formula	space group	system	functional	result
NbPd2	I4/mmm, tetragonal	-	PBEsol	bulk resistivity × MFP, basal plane 12.83 10⁻¹⁶ Ω m²; out-of-plane (c-axis) ρλ product 10.62 10⁻¹⁶ Ω m²
ZrZn2Ga	I4/mmm, tetragonal	using the ZrAu2Ga cell parameters	r2SCAN	bulk resistivity × MFP, basal plane 13.04 10⁻¹⁶ Ω m²; out-of-plane (c-axis) ρλ product 9.394 10⁻¹⁶ Ω m²
SrAgPdGe2	I-4m2, tetragonal	-	PBEsol	bulk resistivity × MFP, basal plane 14.59 10⁻¹⁶ Ω m²; out-of-plane (c-axis) ρλ product 10.04 10⁻¹⁶ Ω m²; Poisson's ratio (Voigt–Reuss–Hill average) 0.316; longitudinal sound velocity v_l (polycrystalline) 4.191 km/s; polycrystalline transverse sound velocity 2.175 km/s; Debye characteristic temperature from elastic data 266.9 K
TaRu2Cu	I-4m2	-	r2SCAN	bulk resistivity × MFP, basal plane 9.032 10⁻¹⁶ Ω m²; out-of-plane (c-axis) ρλ product 11.19 10⁻¹⁶ Ω m²